Calculated properties

DFT-PBEsol predicts that YLuAl2O6 in R32 has a unit cell volume (hexagonal axes, 30 atoms) of 296.7 Å³.

r2SCAN+rVV10 gives trigonal TaMoSe3Te in P3m1 a cell volume V of 136.4 Å³, a number of formula units Z of 1 and a volume per atom of 22.73 Å³.

DFT-PBEsol gives LuOBr in P4/nmm a unit cell volume of 118.1 Å³ and a number of atoms in the cell of 6.

DFT-PBEsol gives tetragonal Cs2NiCl5 in I4mm a cell volume of 503.9 Å³ and a number of formula units Z of 2.

PET-MAD-S 1.6 (machine-learned potential) gives hexagonal Pb2Hf2P3Cl3 in P-6m2 a unit cell volume (Z = 1) of 231.9 Å³.

DFT (LDA) predicts that orthorhombic BaCu2GeSe4 in I222 has a conventional cell volume of 381.7 Å³ and a number of atoms in the cell of 16.

PET-OMat-S (machine-learned potential) predicts that trigonal SnSi2 in P3m1 has a unit cell volume (6 atoms) of 151.4 Å³ and a volume per atom of 25.24 Å³.

vdW-DF3-opt2 gives hcp Ru in P63/mmc a volume of the conventional unit cell of 27.06 Å³ and a number of atoms in the cell of 2.

GFN1-xTB (tight binding) predicts that SnGe7 in P3m1 has a unit cell volume of 201.7 Å³, a number of formula units Z of 1 and a volume per atom of 25.21 Å³.

hybrid DFT (HSE06) gives tetragonal Sr3Sc2O5Te in P4/mmm a unit cell volume (Z = 1) of 191.0 Å³.

PBEsol+D3(BJ) predicts that diamond-cubic Ge in Fd-3m has a conventional cell volume of 177.6 Å³, a number of atoms in the cell of 8 and a volume per atom of 22.20 Å³.

DFT (LDA) predicts that InBr2Cl in P1 has a unit cell volume of 224.2 Å³ and a number of atoms in the cell of 8.